Computed values

| crystal | symmetry | theory | mean distance from Br to its nearest neighbour [Å] | mean distance from Cl to its nearest neighbour [Å] |
|---|---|---|---|---|
| Rb2TeBr3Cl3 | Cm | r2SCAN | 2.712 | 2.556 |